Within r²SCAN, PrFeSi (P4/nmm) is found to have an interband ε2 (3 eV) of 10 and an interband ε2 (5 eV) of 9.6.